DFT results

orthorhombic perovskite BaPbO3 | r²SCAN | computed smallest valence-to-conduction band separation at the same k-point: 0.29 eV | computed energy gap including spin-orbit interaction: 0.27 eV
CaMnO2Br (#12) | HSE06 | computed smallest valence-to-conduction band separation at the same k-point: 2.97 eV
CuInIBr3 (P1) | HSE06 | computed smallest valence-to-conduction band separation at the same k-point: 2.55 eV | computed energy gap including spin-orbit interaction: 2.44 eV | computed E_g^dir (with SOC): 2.44 eV
Rb2PrCl5 (#62) | r²SCAN+rVV10 (remark: 4f levels left out) | computed smallest valence-to-conduction band separation at the same k-point: 5.26 eV
Ca2FeTaO6 (#11) | r²SCAN+U | computed smallest valence-to-conduction band separation at the same k-point: 2.54 eV | computed energy gap including spin-orbit interaction: 2.48 eV
Tl2GeS3 (P-1) | HSE06 | computed smallest valence-to-conduction band separation at the same k-point: 2.43 eV | computed energy gap including spin-orbit interaction: 2.12 eV | computed E_g^dir (with SOC): 2.31 eV [observed: band gap 2.3 eV]
Cu2O(SO4) (#58) | r²SCAN | computed smallest valence-to-conduction band separation at the same k-point: 0.74 eV
Ag2GaAlSe4 (I-4) | HSE06 | computed smallest valence-to-conduction band separation at the same k-point: 1.84 eV | crystal density: 5.23 g cm⁻³ | energy relative to the most stable decomposition products: 1 meV per atom
Al3Si2AsS2 (P3m1) | HSE06 | computed smallest valence-to-conduction band separation at the same k-point: 1.43 eV | computed energy gap including spin-orbit interaction: 1.25 eV | crystal density: 2.52 g cm⁻³ | energy relative to the most stable decomposition products: 47 meV per atom
PHF4 (#57) | HSE06 | computed smallest valence-to-conduction band separation at the same k-point: 9.70 eV
C8H8N2S (#2) | HSE06 | computed smallest valence-to-conduction band separation at the same k-point: 3.01 eV | computed energy gap including spin-orbit interaction: 2.95 eV
UNpCl6 (#148) | HSE06 | computed smallest valence-to-conduction band separation at the same k-point: 2.75 eV